Computed values

Within r²SCAN, Y$_2$HfN$_3$ [Immm] is found to have an E$_{form}$ of -1.96 eV/atom.

CsTlInNbTe$_4$ [I222] was studied in LAK (remark: doubtful: it includes the strain energy of another functional's geometry), where its E$_{form}$ equals -0.61 eV/atom.

Within r2SCAN+rVV10, TlBaPaS4 [I4mm] is found to have a n(Tl 6s) per atom summed over filled states of 1.9, a VBM-referenced center of mass of the occupied Tl 6s partial DOS of -3.87 eV, a n(Tl 6p) per atom summed over filled states of 0.8, a n(Ba 5p) per atom summed over filled states of 6.0, a VBM-referenced center of mass of the occupied Ba 5p partial DOS of -12.51 eV and a n(Pa 6d) per atom summed over filled states of 2.9.

Within HSE, AgWO$_4$ [P-1] is found to have a calculated minimum direct band gap of 1.96 eV.

TiTe5 [Cmcm] was studied in r2SCAN+rVV10, where its exfoliation energy (E$_{exf}$) equals 17.47 meV/Å².

Sc$_3$RuGa$_3$ [C2/m] was studied in r²SCAN, where its n(Ga 4p) per atom summed over filled states equals 2.4 and its barycentre of the filled part of the Ga 4p band referenced to the Fermi energy equals -2.48 eV.

Within r2SCAN+U, Ac$_4$MgCr$_3$O$_{12}$ [P-1] is found to have a magnetisation μ$_{0M}$ of 0.095 T.

Within the bands' velocities (r2SCAN, with PBEsol's spin-orbit correction), Ta8Mo [I4/mmm] is found to have a plasma frequency (r2SCAN, with any SOC correction) of 6.35 eV.